Task: estimate the r2SCAN+U result for SrCe3V4O16 in P-4m2.
Answer: unit cell volume (24 atoms) 349.4 Å³

Task: estimate the PET-OMat-S (machine-learned potential) result for wurtzite BAs.
Answer: unit cell volume (Z = 2) 56.01 Å³ and volume per atom 14.00 Å³

Q: What does DFT (PBEsol) give for tetragonal TlInTe2?
A: The unit cell volume (16 atoms) is 503.9 Å³ and the volume per atom is 31.49 Å³.

Q: What does DFT (PBE) give for TiPtSi in F222?
A: The unit cell volume is 367.4 Å³ and the number of formula units Z is 8.

Task: estimate the r2SCAN meta-GGA result for Y3AlSe2 in Immm.
Answer: unit cell volume 301.6 Å³ and number of atoms in the cell 12

Task: estimate the PW91 result for ZrPt in Pm-3m.
Answer: unit cell volume 37.89 Å³ and number of formula units Z 1

Q: What does r2SCAN meta-GGA give for Ti6ZnSb in P-6m2?
A: The unit cell volume is 135.4 Å³, the number of atoms in the cell is 8 and the volume per atom is 16.92 Å³.

Q: What does DFT (PBEsol) give for KNaNb2O6 in R3?
A: The unit cell volume (hexagonal axes, 30 atoms) is 377.7 Å³ and the volume per atom is 12.59 Å³.

Q: What does r2SCAN+rVV10 give for W3Te2Se4 in Cm?
A: The unit cell volume is 406.1 Å³, the number of formula units Z is 2 and the volume per atom is 22.56 Å³.

Task: estimate the PET-OMAD-S (machine-learned potential) result for SrPtSbAs in P2_1/m.
Answer: unit cell volume (8 atoms) 193.5 Å³

Q: What does HSE06 hybrid DFT give for K2Ca2PAs in P4mm?
A: The unit cell volume is 195.2 Å³ and the number of atoms in the cell is 6.

Q: What does revPBE give for SbNiO3 in R-3c?
A: The unit cell volume (hexagonal axes) is 339.8 Å³ and the number of formula units Z is 6.

Task: estimate the r2SCAN meta-GGA result for WB in Pnma.
Answer: unit cell volume (8 atoms) 83.04 Å³

Task: estimate the PET-OMat-S (machine-learned potential) result for Pt2ZnGa2 in P4/mbm.
Answer: unit cell volume (Z = 2) 161.8 Å³ and volume per atom 16.18 Å³

Task: estimate the r2SCAN meta-GGA result for Hf4SiC2As in P-6m2.
Answer: unit cell volume 125.2 Å³, number of formula units Z 1 and volume per atom 15.65 Å³

Task: estimate the r2SCAN meta-GGA result for Y2MgAg3 in P-3m1.
Answer: unit cell volume (Z = 1) 132.9 Å³ and volume per atom 22.15 Å³

Q: What does PBE+U give for K5MnF9 in Pmc21?
A: The unit cell volume (Z = 2) is 547.5 Å³.

Q: What does r2SCAN+rVV10 give for BiSbTe3 in R3m?
A: The unit cell volume (hexagonal axes, Z = 3) is 509.3 Å³.

Task: estimate the r2SCAN meta-GGA result for ZrWRe2N6 in Amm2.
Answer: unit cell volume 230.2 Å³, number of formula units Z 2 and volume per atom 11.51 Å³

Task: estimate the AM05 result for W in Im-3m.
Answer: unit cell volume (2 atoms) 31.35 Å³ and volume per atom 15.68 Å³

Q: What does r2SCAN meta-GGA give for Sc2RuIr in P4/mmm?
A: The unit cell volume (4 atoms) is 65.53 Å³.

Q: What does DFT (PBEsol) give for CdZnS2 in Pm?
A: The unit cell volume is 350.7 Å³ and the number of atoms in the cell is 16.

Task: estimate the r2SCAN meta-GGA result for Th3P4 in I-43d.
Answer: unit cell volume (Z = 4) 652.7 Å³

Q: What does r2SCAN+rVV10 give for Zn2Al2PN5 in Cc?
A: The unit cell volume is 412.4 Å³ and the number of formula units Z is 4.